Calculated properties

- Y2CoSn6 [Cmmm]: r²SCAN Y-4d N(E$_{F}$) per eV per Y atom 0.48, Co-3d N(E$_{F}$) per eV per Co atom 0.71, Sn-5s N(E$_{F}$) per eV per Sn atom 0.036, Sn-5p N(E$_{F}$) per eV per Sn atom 0.25
- VWMo4 [Cmmm]: r²SCAN V-3d N(E$_{F}$) per eV per V atom 0.64, W-5d N(E$_{F}$) per eV per W atom 0.29, Mo-4d N(E$_{F}$) per eV per Mo atom 0.35
- Hf$_{2}$NiC [No. 63]: r²SCAN Hf-5d N(E$_{F}$) per eV per Hf atom 0.45, Ni-3d N(E$_{F}$) per eV per Ni atom 0.35, C-2p N(E$_{F}$) per eV per C atom 0.12
- Tl$_{2}$AgSn$_{3}$S$_{8}$ [No. 160]: r²SCAN+rVV10 Tl-6s N(E$_{F}$) per eV per Tl atom 0.052, Tl-6p N(E$_{F}$) per eV per Tl atom 0.070, Ag-4d N(E$_{F}$) per eV per Ag atom 0.77, Sn-5s N(E$_{F}$) per eV per Sn atom 0.008, Sn-5p N(E$_{F}$) per eV per Sn atom 0.005, S-3p N(E$_{F}$) per eV per S atom 0.35
- ordered LaNi$_{2}$Sn$_{0.5}$Ge$_{1.5}$ [No. 115]: r²SCAN Ge-4p N(E$_{F}$) per eV per Ge atom 0.44
- Fe$_{4}$Ni$_{15}$Si [No. 123]: r²SCAN Fe-3d N(E$_{F}$) per eV per Fe atom 0.25, Ni-3d N(E$_{F}$) per eV per Ni atom 0.65, Si-3p N(E$_{F}$) per eV per Si atom 0.20
- CaIrO$_{3}$ [No. 182]: r²SCAN Ca-3d N(E$_{F}$) per eV per Ca atom 0.053, Ir-5d N(E$_{F}$) per eV per Ir atom 1.17, O-2p N(E$_{F}$) per eV per O atom 0.29
- Pd$_{8}$GaAl$_{2}$ [No. 12]: r²SCAN Pd-4d N(E$_{F}$) per eV per Pd atom 0.25, Ga-4s N(E$_{F}$) per eV per Ga atom 0.085, Ga-4p N(E$_{F}$) per eV per Ga atom 0.33, Al-3p N(E$_{F}$) per eV per Al atom 0.33